α-NaVO3 (C2/c) by RPBE -> volume of the conventional unit cell 637.2 Å³, number of atoms in the cell 40
tetragonal WSi$_{2}$ by PET-OMat-S (machine-learned potential) -> volume of the conventional unit cell 82.04 Å³, number of formula units Z 2
tetragonal Ba$_{2}$SrCaRh (P4/mmm) by r2SCAN -> volume of the conventional unit cell (Z = 1) 218.9 Å³
uzonite (As$_{4}$S$_{5}$) by r2SCAN+rVV10 -> volume of the conventional unit cell 454.5 Å³, number of atoms in the cell 18, volume per atom 25.25 Å³